Simulation summary

* ordered HgSn0.5Ge0.5As0.5P1.5 [P1]: vdW-DF-cx (remark: doubtful: it includes the strain energy of another functional's geometry) mixing enthalpy with respect to I-4 Hg2SnGeP4 and I-4 Hg2SnGeAs4 2.280 meV per atom